DFT results

r²SCAN+rVV10 predicts that SrPdBi3 [Pmn21, no. 31] has an E_hull of 75 meV/atom, a cohesive energy per atom of 3.29 eV atom⁻¹, a DOS at the Fermi level of 0.46 per eV per atom, a Sommerfeld parameter γ from the bare DOS at EF of 5.40 mJ/(mol K²), a mass density of 9.21 g cm⁻³ and a formation energy with SOC of -0.465 eV atom⁻¹.
DFT (r2SCAN) gives LaZn2AlGe [P4/nmm, no. 129] an E_hull of 0.0 meV/atom, a cohesive energy per atom of 3.42 eV atom⁻¹, a DOS at the Fermi level of 0.22 per eV per atom, a Sommerfeld parameter γ from the bare DOS at EF of 2.55 mJ/(mol K²) and a mass density of 6.26 g cm⁻³.
DFT (r2SCAN) predicts that La3ScIr8 [R3m, no. 160] has an E_hull of 47 meV/atom, a cohesive energy per atom of 6.82 eV atom⁻¹, a DOS at the Fermi level of 0.40 per eV per atom, a Sommerfeld parameter γ from the bare DOS at EF of 11.3 mJ/(mol K²), a mass density of 14.97 g cm⁻³ and a formation energy with SOC of -0.752 eV atom⁻¹.
DFT (r2SCAN) predicts that L12 Pt3Cu has an E_hull of 0.0 meV/atom, a cohesive energy per atom of 5.37 eV atom⁻¹, a DOS at the Fermi level of 0.79 per eV per atom, a Sommerfeld parameter γ from the bare DOS at EF of 7.48 mJ/(mol K²), a mass density of 18.67 g cm⁻³ and a formation energy with SOC of -0.120 eV atom⁻¹.